At the r²SCAN level, Os-189 Mossbauer data on tetragonal Li2SrOs2O7 in I4/mmm shows an Os isomer shift relative to a ¹⁸⁹Ir source of 0.09 mm/s.